Calculated properties

Be4B6O12S (I-43m) by r2SCAN meta-GGA => volume of the conventional unit cell (Z = 2) 367.1 Å³
β-Zr (Im-3m) by r2SCAN meta-GGA => volume of the conventional unit cell (2 atoms) 45.84 Å³
K<sub>3</sub>Cu<sub>2</sub>O<sub>4</sub> (Cmcm) by r2SCAN meta-GGA => volume of the conventional unit cell (Z = 4) 586.4 Å³, volume per atom 16.29 Å³
In<sub>7</sub>P<sub>2</sub>As<sub>2</sub>Sb<sub>3</sub> (R3m) by HSE06 hybrid DFT => volume of the conventional unit cell (hexagonal axes, 42 atoms) 1275 Å³
Li<sub>2</sub>ZnTiO<sub>4</sub> (Pmn2<sub>1</sub>) by r²SCAN+U => volume of the conventional unit cell 177.0 Å³, number of atoms in the cell 16
GdDyS<sub>2</sub>Cl<sub>2</sub> (Pmm2) by r²SCAN+rVV10 => volume of the conventional unit cell (6 atoms) 160.0 Å³
Mg2Cd3Te5 (R-3m) by DFT (PBEsol) => volume of the conventional unit cell (hexagonal axes) 799.3 Å³, number of formula units Z 3
Hf2GeAs3 (P-4m2) by DFT (PBEsol) => volume of the conventional unit cell 108.9 Å³, number of formula units Z 1
La2Ir4SnSi3 (P-4m2) by r2SCAN meta-GGA => volume of the conventional unit cell 185.5 Å³, number of formula units Z 1
Ta<sub>2</sub>Sn (I4/mmm) by PET-OMAD-S (machine-learned potential) => volume of the conventional unit cell 111.7 Å³, number of atoms in the cell 6
SrNiF<sub>5</sub> (P2<sub>1</sub>2<sub>1</sub>2<sub>1</sub>) by r²SCAN+U => volume of the conventional unit cell (Z = 4) 349.2 Å³, volume per atom 12.47 Å³
MgGa<sub>6</sub>Sn (P4/mmm) by r2SCAN meta-GGA => volume of the conventional unit cell (8 atoms) 153.8 Å³, volume per atom 19.22 Å³
YGe<sub>2</sub> (Fddd) by HSE06 hybrid DFT => volume of the conventional unit cell 520.2 Å³, number of formula units Z 8
CoIr4Fe3 (I4/mmm) by MACE-MPA-0 (machine-learned potential) => volume of the conventional unit cell (Z = 2) 211.3 Å³
LaCu2Sn2 (P4/nmm) by r2SCAN meta-GGA => volume of the conventional unit cell (10 atoms) 214.8 Å³, volume per atom 21.48 Å³
NaBaP<sub>3</sub>O<sub>9</sub> (P2<sub>1</sub>2<sub>1</sub>2<sub>1</sub>) by LAK => volume of the conventional unit cell (Z = 4) 781.8 Å³
CaLa<sub>4</sub>O<sub>2</sub>N<sub>3</sub> (R-3m) by r²SCAN+rVV10 => volume of the conventional unit cell (hexagonal axes) 518.4 Å³, number of formula units Z 3
CdZnS2 (I-42d) by r²SCAN+rVV10 => volume of the conventional unit cell 351.5 Å³, number of atoms in the cell 16
ScHf<sub>4</sub>N<sub>4</sub> (C2/m) by r2SCAN meta-GGA => volume of the conventional unit cell (Z = 2) 230.0 Å³
NbAlF3 (Pm-3m) by DFT (PBEsol) => volume of the conventional unit cell 74.69 Å³, number of formula units Z 1
NaNbO<sub>3</sub> (I-42d) by r2SCAN meta-GGA => volume of the conventional unit cell (Z = 8) 567.2 Å³, volume per atom 14.18 Å³
Co<sub>3</sub>BSn (Pm-3m) by LAK => volume of the conventional unit cell (5 atoms) 58.39 Å³
cubic BaZrO<sub>3</sub> (Pm-3m) by HSE06 hybrid DFT => volume of the conventional unit cell (Z = 1) 73.65 Å³, volume per atom 14.73 Å³
Fe<sub>2</sub>RhPt<sub>2</sub> (C2/m) by r2SCAN meta-GGA => volume of the conventional unit cell 140.3 Å³, number of formula units Z 2, volume per atom 14.03 Å³
BaCdSbH (P-3m1) by r2SCAN meta-GGA => volume of the conventional unit cell (Z = 2) 211.8 Å³
Cs2LiRuO4 (Cmc21) by r2SCAN meta-GGA => volume of the conventional unit cell (32 atoms) 622.7 Å³
Cs<sub>2</sub>Ca<sub>2</sub>PAs (P4mm) by r2SCAN meta-GGA => volume of the conventional unit cell 216.9 Å³, number of formula units Z 1
ZrFe<sub>3</sub>B<sub>2</sub> (P6/mmm) by r2SCAN meta-GGA => volume of the conventional unit cell (Z = 1) 64.44 Å³
CdZn<sub>3</sub>S<sub>3</sub>Se (Pmm2) by r2SCAN meta-GGA => volume of the conventional unit cell 173.6 Å³, number of formula units Z 1, volume per atom 21.70 Å³
Sc<sub>3</sub>Te<sub>2</sub>Se<sub>2</sub> (C2/m) by r2SCAN meta-GGA => volume of the conventional unit cell (Z = 2) 356.4 Å³, volume per atom 25.46 Å³
In<sub>7</sub>AlN<sub>7</sub>As (Pm) by PBE+D3 => volume of the conventional unit cell 264.9 Å³, number of atoms in the cell 16
MgSiN<sub>2</sub> (R3m) by PBE+D3(BJ) => volume of the conventional unit cell (hexagonal axes) 129.4 Å³, number of formula units Z 3, volume per atom 10.78 Å³